First-principles data

Lu3 Pd8 Zr4 (I4mm) was studied in r2SCAN, where its cell volume V (30 atoms) equals 567.0 Å³ and its volume per atom equals 18.90 Å³.

Gd1 Pt1 (Pnma) was studied in vdW-DF2, where its volume of the unit cell equals 201.2 Å³ and its number of atoms in the cell equals 8.

Al3 Cu1 Ge2 Zr3 (P-62m) was studied in r2SCAN, where its volume of the unit cell (Z = 1) equals 153.3 Å³ and its volume per atom equals 17.03 Å³.

Cu2 Hg1 S4 Sn1 (Pmn2_1) was studied in SevenNet-0 (machine-learned potential), where its cell volume V (Z = 2) equals 351.0 Å³ and its volume per atom equals 21.94 Å³.

Ca1 Ni3 Zn2 (Cmmm) was studied in r2SCAN+rVV10, where its conventional cell volume equals 172.2 Å³ and its number of atoms in the cell equals 12.

Ca1 Cu1 Ge2 Pt1 (I-4m2) was studied in LDA, where its cell volume (10 atoms) equals 174.8 Å³.

Within PBEsol, Ge2 Sc5 Te2 (Cmce) is found to have a unit cell volume (Z = 4) of 757.1 Å³ and a volume per atom of 21.03 Å³.

Within HSE06, Ag2 Be1 Se4 Si1 (I-4) is found to have a cell volume V of 358.3 Å³ and a number of formula units Z of 2.

Within PBEsol, Ga4 S1 Sb2 Sn1 (Fmm2) is found to have a conventional cell volume (96 atoms) of 2561 Å³.

Ag1 F8 H2 Li1 (P-1) was studied in r2SCAN+rVV10, where its unit-cell volume (Z = 1) equals 131.4 Å³.

C7H4FeN3O2S2 (P-1) was studied in r2SCAN+rVV10, where its unit cell volume (Z = 2) equals 471.6 Å³ and its volume per atom equals 12.41 Å³.

C6 Ge1 Si5 (R3) was studied in MS1, where its unit cell volume (hexagonal axes) equals 382.8 Å³, its number of atoms in the cell equals 36 and its volume per atom equals 10.63 Å³.

Within LDA, As4 Ga2 Mo1 (P-6m2) is found to have a cell volume of 143.7 Å³ and a number of formula units Z of 1.

Cl1 Er1 O1 (R-3m) was studied in r2SCAN+rVV10, where its unit cell volume (hexagonal axes) equals 332.5 Å³ and its number of formula units Z equals 6.

Within r2SCAN, Ca5Zn7Mo6O30 (P-1) is found to have a unit cell volume of 783.4 Å³ and a number of atoms in the cell of 48.

Within LDA, SiGe (P3m1) is found to have a conventional cell volume (6 atoms) of 123.7 Å³.

Ag1 Pt2 (I4/mmm) was studied in HISS, where its unit-cell volume (6 atoms) equals 94.79 Å³ and its volume per atom equals 15.80 Å³.

Within r2SCAN, SrAuAs (Cmcm) is found to have a volume of the conventional unit cell (Z = 4) of 297.3 Å³.

half-Heusler TiIrAs (F-43m) was studied in r2SCAN, where its unit-cell volume equals 205.5 Å³ and its number of atoms in the cell equals 12.

Be1 Ho1 Si1 (P6_3/mmc) was studied in r2SCAN, where its unit cell volume equals 103.0 Å³, its number of atoms in the cell equals 6 and its volume per atom equals 17.17 Å³.

NbHfSi2 (Pmmn) was studied in PBEsol, where its cell volume V equals 130.9 Å³, its number of formula units Z equals 2 and its volume per atom equals 16.37 Å³.

Within PBEsol, Ag2 K2 Te4 Zr1 (C222) is found to have a volume of the conventional unit cell (18 atoms) of 579.1 Å³.

I6 Li2 Pd1 (C2/m) was studied in r2SCAN+rVV10, where its unit cell volume equals 617.0 Å³, its number of formula units Z equals 2 and its volume per atom equals 34.28 Å³.

Al2 Ca2 Ga2 S5 Se3 (P1) was studied in HSE06, where its unit-cell volume equals 338.4 Å³ and its number of atoms in the cell equals 14.